DFT results

[Eliashberg theory (on r²SCAN's linear response, with PBEsol's spin-orbit correction)] Hf₂Ge (I4/mcm): electronic heat capacity coefficient calculated with r2SCAN, after any correction for spin-orbit interaction = 4.03 mJ/(mol K²), anisotropic Eliashberg Tc with the r2SCAN functional (incl. SOC correction, if any) = 0.0 K, electron-phonon coupling parameter λ_el-ph = 0.32, isotropic Eliashberg T_c = 0.0 K, λ × mean-squared phonon energy from r2SCAN (SOC correction included, if any) = 80 meV², α²F-weighted log-average phonon energy from r2SCAN, including any correction for SOC = 14.3 meV
[r²SCAN+SOC] Cs₄Au₆S₅ (P31m): r2SCAN band gap with spin-orbit coupling = 2.43 eV
[r2SCAN] Mg₅ZnN₄ (Pmmn): 3d orbital population per Zn atom (occupied states) = 10, centre of gravity of the occupied Zn 3d states with respect to the top of the valence band = -5.75 eV, 2p orbital population per N atom (occupied states) = 5.0, centre of gravity of the occupied N 2p states with respect to the top of the valence band = -2.12 eV
[HSE06] zinc-blende CdSe (F4̄3m), gallium dopant on a cadmium site, 1 out of 16: calculated largest eigenvalue gap in the neighborhood of the Fermi level = 1.302 eV, calculated E_LUMO − E_HOMO = 0.000 eV [expt.: undoped CdSe (zincblende, F-43m): band gap = 1.7 eV (300 K)]
[r²SCAN+rVV10 with HSE06 band edges] Bi₃InS₆ (R3m), bismuth vacancy, at (0, 0, 0) on Wyckoff site 3a, growth optimized to form this defect: formation energy (charge +3, Fermi level at VBM) = -1.13 eV, formation energy (charge +2, Fermi level at VBM) = 0.23 eV, formation energy (charge +1, Fermi level at VBM) = 0.46 eV, formation energy (charge 0, Fermi level at VBM) = 1.72 eV, formation energy (charge -1, Fermi level at VBM) = 2.27 eV, formation energy (charge -2, Fermi level at VBM) = 3.00 eV
[r²SCAN+rVV10] Zn4TeSe3 (P-43m), at 300 K: 3rd-order/2nd-order force ratio in percent for thermal displacements with classical statistics = 22, four-phonon scattering as a percentage of all scattering of heat-carrying phonons = 17, percentage of κ_lat carried by phonon coherences = 2
[HSE06] low quartz (SiO₂), sulfur-potassium pair (S_O–Kᵢ) (remark: the host may rearrange around S_O–K_i(-1); the host may rearrange around K_i(-1)): association energy ((S_O-Kᵢ)⁻ formed from S_O⁰ + Kᵢ⁻, positive if bound) = 0.67 eV
[r2SCAN] Zr₆IrZn₅ (Cmmm): NN Zr–Ir separation = 2.85 angstrom, NN Zr–Zn separation = 2.86 angstrom
[r²SCAN with HSE06 band edges] scheelite-type YVO₄ (I4₁/a) (remark: only lower bounds): p-type pinning energy E_pin(p) − E_VBM = 1.29 eV, n-type doping limit below the CBM = -0.32 eV
[r2SCAN] amorphous Hf46Al30Si24 oxide (remark: a learned potential made the glass): low-frequency dielectric constant = 11.769
[HSE06+SOC] interface of Ga₀.₃₁₂₅Al₀.₆₈₇₅Sb with Ga₀.₄₃₇₅Al₀.₅₆₂₅Sb, (001) orientation, at the in-plane lattice constant of Al₀.₂₅Ga₀.₇₅Sb: conduction-band offset (Ga0.4375Al0.5625Sb minus Ga0.3125Al0.6875Sb) = -0.068 eV, valence-band offset (Ga0.3125Al0.6875Sb minus Ga0.4375Al0.5625Sb) = -0.054 eV, calculated bandgap of Ga0.3125Al0.6875Sb = 1.358 eV, calculated bandgap of Ga0.4375Al0.5625Sb = 1.236 eV
[r²SCAN+rVV10] Mn₂PtSe₆ (C2/m): maximum sphere-projected spin moment = 3.24 μ_B